DFT results

According to PBEsol, MgCuO2 [Cmme] (+1.5% uniaxial strain along [010]) has a density of states within about 0.2 eV of the Fermi level of 0.256 states/eV per atom, an energy relative to the unstrained cell of 1.378 meV/atom and a uniaxial stress, positive in tension of 3.043 GPa. According to PBEsol, the (010) NiPt3W surface [#15] (13.7 Å film) has a density of states within about 0.2 eV of the Fermi level of 0.901 states/eV per atom.